{"compound": "Cu3Ac3Sb4", "space_group": "I-43d", "method": "r2SCAN, of the electrons alone, at long wavelengths", "refractive index": 4.475, "linear birefringence": 0.000}
{"compound": "ZnLiBO3", "space_group": "P-1", "method": "r²SCAN", "high-frequency dielectric constant": 2.98}